K5AgO2Te in P4/mmm by GGA-PBEsol => elastic stiffness coefficient c13 15.30 GPa, elastic stiffness coefficient c33 52.84 GPa, elastic stiffness coefficient c44 7.77 GPa, Poisson's ratio (Voigt–Reuss–Hill average) 0.298, longitudinal wave velocity of the polycrystalline aggregate 3.667 km/s, transverse sound velocity vt of the polycrystalline aggregate 1.968 km/s